Q: What does r2SCAN give for ScTa(AsO4)2(SO4) (Cc)?
A: The electron polaron level below the CBM is 2.07 eV and the self-trapping energy EST for electrons is 0.97 eV.

Q: What does r2SCAN give for scheelite-type SrMoO4 (I41/a)?
A: The electron polaron level below the CBM is 1.76 eV, the self-trapping energy EST for electrons is 0.75 eV and the electron self-trapping energy at a metal or metalloid site is 0.75 eV.